First-principles data

At the HSE06 level, Nd2Te3 in Pnma (remark: 4f levels left out) shows a calculated band gap of 0.4 eV. Experimentally, Nd2Te3 (phase not stated) has a band gap of 0.8 eV.
According to PBEsol, orthorhombic B3P2Sb in Imm2 has a calculated band gap of 0.5 eV.
According to r²SCAN+rVV10, monoclinic C7H10N2O6 in C2/c has a calculated band gap of 5.1 eV.
At the HSE06 level, Cs2U2O7 in C2/m shows a calculated band gap of 3.5 eV.